triclinic Hf3 O8 Ti1 in P-1, triclinic by r²SCAN, harmonic, at constant volume => harmonic heat capacity at 298 K by r2SCAN 223 J/(mol K)